Task: estimate the HSEsol+SOC result for Cr$_{4}$Ga (space group I4/m, tetragonal).
Answer: unit cell volume 113.6 Å³ and number of atoms in the cell 10

Task: estimate the r²SCAN result for Sc$_{2}$AlN$_{3}$ (space group C2/m, monoclinic).
Answer: unit cell volume 271.9 Å³ and number of atoms in the cell 24

Task: estimate the r²SCAN result for Ca$_{3}$Ga$_{2}$P$_{4}$ (space group C2/c, monoclinic).
Answer: unit cell volume 802.1 Å³ and number of atoms in the cell 36

Q: What does GGA-PBEsol give for ZrW2C2 (space group Immm)?
A: The unit cell volume (Z = 2) is 131.2 Å³.

Q: What does BEEF-vdW give for Mg$_{2}$HgZnSe$_{4}$ (space group P-4m2, tetragonal)?
A: The unit cell volume is 219.8 Å³, the number of formula units Z is 1 and the volume per atom is 27.47 Å³.

Task: estimate the revTPSS result for B19 MgCd.
Answer: unit cell volume 82.48 Å³ and number of formula units Z 2

Task: estimate the PET-MAD-S 1.6+D3(BJ) (machine-learned potential) result for GaAl2As3 (space group I-4m2).
Answer: unit cell volume 270.5 Å³ and number of atoms in the cell 12

Q: What does SevenNet-0 (machine-learned potential) give for CoNiPd$_{2}$Ge$_{2}$Si$_{2}$ (space group Pm, monoclinic)?
A: The unit cell volume (Z = 1) is 113.0 Å³.

Q: What does r²SCAN give for V$_{3}$Cr$_{5}$ (space group Im-3m, cubic)?
A: The unit cell volume is 190.1 Å³, the number of formula units Z is 2 and the volume per atom is 11.88 Å³.

Task: estimate the PET-OMat-S (machine-learned potential) result for Al$_{2}$NP (space group P3m1, trigonal).
Answer: unit cell volume (Z = 1) 60.97 Å³

Q: What does LDA give for KHI$_{2}$ (space group I4/mcm, tetragonal)?
A: The unit cell volume is 490.4 Å³ and the number of atoms in the cell is 16.

Task: estimate the BLYP result for SrSc$_{2}$O$_{4}$ (space group Fd-3m, cubic).
Answer: unit cell volume (56 atoms) 837.1 Å³

Task: estimate the r²SCAN result for Mn$_{3}$CoRu$_{4}$ (space group P-3m1, trigonal).
Answer: unit cell volume 105.9 Å³ and number of atoms in the cell 8

Q: What does r²SCAN give for BaPbGe$_{2}$O$_{6}$ (space group P4/mmm, tetragonal)?
A: The unit cell volume (Z = 1) is 116.7 Å³.

Task: estimate the r2SCAN+rVV10 result for Sn$_{2}$SeS (space group Pmn2$_{1}$, orthorhombic).
Answer: unit cell volume 207.2 Å³ and number of formula units Z 2

Q: What does r2SCAN+rVV10 give for CdTi(BO3)2 (space group R-3c)?
A: The unit cell volume (hexagonal axes) is 606.0 Å³ and the number of atoms in the cell is 60.